DFT results

formula	space group	theory	remark	energy relative to the P63/mmc phase [meV/atom]
MoRu3	Pmm2	MS-PBEl	doubtful: it includes the strain energy of another functional's geometry	43.00
wurtzite HgTe	-	optPBE-vdW	-	-127.1